Calculated properties

CaKCO₃F (space group P-6m2) / hybrid DFT (HSE06) / unit cell volume 101.7 Å³ / number of atoms in the cell 7
Nb₃CON (space group Imm2) / DFT (r2SCAN) / cell volume (Z = 4) 281.2 Å³ / volume per atom 11.72 Å³